First-principles data

[r2SCAN and r2SCAN+rVV10] SrLaAsS (R3m) (remark: signs depend on the cell's orientation): electrooptic constant r33 = -3.84 pm/V, electrooptic constant r13 = -2.34 pm/V, electrooptic constant r22 = -0.87 pm/V, electrooptic constant r51 = -0.83 pm/V
[r2SCAN] K₃VO₂(SO₄)₂ (P2₁) (remark: signs depend on the cell's orientation): electrooptic constant r22 = -2.76 pm/V, electrooptic constant r32 = 0.49 pm/V, electrooptic constant r41 = 0.37 pm/V, electrooptic constant r63 = -0.36 pm/V, electrooptic constant r43 = 0.32 pm/V, electrooptic constant r52 = -0.28 pm/V
[r2SCAN] MgZnSi₂P₄ (I4̄) (remark: signs depend on the cell's orientation): electrooptic constant r63 = -2.46 pm/V, electrooptic constant r41 = -2.39 pm/V, electrooptic constant r13 = -0.20 pm/V, electrooptic constant r51 = -0.14 pm/V
[r2SCAN and r2SCAN+rVV10] ZnIn₂Te₃S (P1) (remark: signs depend on the cell's orientation): electrooptic constant r63 = -5.57 pm/V, electrooptic constant r52 = -5.07 pm/V, electrooptic constant r41 = -4.88 pm/V, electrooptic constant r53 = 1.33 pm/V, electrooptic constant r13 = 1.09 pm/V, electrooptic constant r31 = 0.81 pm/V
[r2SCAN] NbRhSn half-Heusler (remark: signs depend on the cell's orientation): electrooptic constant r41 = -2.43 pm/V
[r2SCAN] FeSi₄P₄ (P1) (remark: signs depend on the cell's orientation): electrooptic constant r61 = 0.23 pm/V, electrooptic constant r31 = 0.22 pm/V, electrooptic constant r13 = 0.16 pm/V, electrooptic constant r51 = 0.15 pm/V, electrooptic constant r42 = 0.14 pm/V, electrooptic constant r41 = 0.14 pm/V